compound	space group	system	method	surface EA [eV]
NiPtF$_{6}$	R-3	(10-14) surface, top layer a half-occupied layer of F, then a half-occupied layer of F and NiPtF$_{2}$, from the bulk band edges	r2SCAN+U	6.43
SrCaZn$_{2}$F$_{8}$	I-4	(001) surface, top layer 2 F, then CaZn, from the bulk band edges	r²SCAN	2.91